Simulation summary

Formula & Symmetry & Functional & Result \\
\hline
BaPbF4 & P4/nmm, tetragonal & PBE+D3(BJ) & cell volume 213.7 Å³; number of atoms in the cell 12; volume per atom 17.80 Å³ \\
TaPt2SSe5 & P3m1 & LDA & cell volume V 178.5 Å³; number of atoms in the cell 9 \\